When tetragonal LaRuSi₃ (space group I4mm) is calculated with DFT-PBE, the conventional cell volume is 182.4 Å³ and the number of atoms in the cell is 10. When monoclinic BeGeO₃ (space group C2/m) is calculated with DFT-r2SCAN, the volume of the unit cell is 169.8 Å³, the number of atoms in the cell is 20 and the volume per atom is 8.490 Å³. When trigonal AgAuNiSn (space group P3m1) is calculated with DFT (LDA) (remark: doubtful: it relaxed to a cell whose proportions differ from the given one's by over 8%), the unit-cell volume is 66.41 Å³ and the number of atoms in the cell is 4. When rhombohedral Mg₃V₂O₈ (magnesium orthovanadate) (space group R3̄m) is calculated with DFT-HSE06, the unit-cell volume (hexagonal axes) is 434.0 Å³ and the number of atoms in the cell is 39. We ran DFT-r2SCAN on tetragonal Sc₂RuIn (space group P4/mmm) and found that its unit cell volume is 77.32 Å³, its number of formula units Z is 1 and its volume per atom is 19.33 Å³. When La4Al2O (space group I4/mmm) is calculated with TM, the unit-cell volume is 391.3 Å³ and the number of formula units Z is 2. We ran DFT-r2SCAN on thorianite (thorium(IV) oxide) and found that its volume of the unit cell (Z = 4) is 175.8 Å³ and its volume per atom is 14.65 Å³. When CsZn5GaS7 (space group Pmn21) is calculated with r2SCAN+rVV10, the volume of the conventional unit cell is 608.2 Å³ and the number of atoms in the cell is 28. We ran DFT-r2SCAN on tetragonal BaPbTi₂O₆ (space group P4/mmm) and found that its volume of the conventional unit cell is 124.5 Å³ and its number of atoms in the cell is 10. When monoclinic KCu₁₁(PO₄)₄ (space group Cm) is calculated with r2SCANh, the unit cell volume (Z = 2) is 832.0 Å³. We ran LAK on double perovskite Ba2ScNbO6 (space group Fm-3m) and found that its cell volume V is 580.9 Å³, its number of atoms in the cell is 40 and its volume per atom is 14.52 Å³. When hexagonal Sn₂SbI (space group P6̄m2) is calculated with PET-OMAD-S (machine-learned potential), the conventional cell volume is 130.8 Å³, the number of formula units Z is 1 and the volume per atom is 32.69 Å³. When AlSb (space group F-43m) is calculated with DFT-r2SCAN, the conventional cell volume is 236.4 Å³ and the number of formula units Z is 4. We ran DFT-HSE06 on CaZnGe (space group P63/mmc) and found that its unit cell volume (Z = 2) is 132.2 Å³. When monoclinic Cr₂VS₄ (space group Cm) is calculated with DFT-r2SCAN, the unit cell volume (14 atoms) is 231.7 Å³ and the volume per atom is 16.55 Å³. We ran DFT-PBEsol on AgGeNO (space group Pmc21) and found that its unit-cell volume (8 atoms) is 118.3 Å³. We ran DFT-r2SCAN on tetragonal CePt₄Be₄ (space group P4₂/nmc) and found that its volume of the unit cell (Z = 2) is 252.7 Å³ and its volume per atom is 14.04 Å³. We ran WC on Rb2SiCl6 (space group Fm-3m) and found that its cell volume V is 943.2 Å³ and its number of formula units Z is 4. We ran GFN1-xTB (tight binding) on monoclinic Nb₈Zr (space group C2/m) and found that its volume of the unit cell is 356.7 Å³ and its number of formula units Z is 2. When MnCo4Ge6 (space group I-42m) is calculated with DFT-PBEsol, the cell volume (22 atoms) is 311.7 Å³. When cubic RbCrCl₃ (space group Pm3̄m) is calculated with r2SCAN+rVV10, the volume of the conventional unit cell (Z = 1) is 120.4 Å³ and the volume per atom is 24.08 Å³. We ran DFT-PBEsol on LaPtGeSi2 (space group P4/nmm) and found that its conventional cell volume (10 atoms) is 184.6 Å³. When orthorhombic BeZn₃SeTeS₂ (space group Pmm2) is calculated with DFT-HSE06, the unit-cell volume is 169.3 Å³ and the number of atoms in the cell is 8. We ran rev-vdW-DF2 on trigonal InGa₃N₃Sb (space group P3m1) and found that its unit cell volume (8 atoms) is 127.7 Å³.